Computed values

Ca$_2$MgZn$_4$Al$_3$ (P-4m2, no. 115) by r²SCAN => 3d-projected electron count per Zn site in the occupied bands 10, centre of gravity of the occupied Zn 3d states with respect to the Fermi energy -7.48 eV, 3p-projected electron count per Al site in the occupied bands 3.4, centre of gravity of the occupied Al 3p states with respect to the Fermi energy -2.33 eV
Ba6RhPd2Pt (R3) by r²SCAN => 5p-projected electron count per Ba site in the occupied bands 6.0, centre of gravity of the occupied Ba 5p states with respect to the Fermi energy -13.91 eV, 4d-projected electron count per Rh site in the occupied bands 9.1, centre of gravity of the occupied Rh 4d states with respect to the Fermi energy -1.52 eV, 4d-projected electron count per Pd site in the occupied bands 9.7, centre of gravity of the occupied Pd 4d states with respect to the Fermi energy -2.66 eV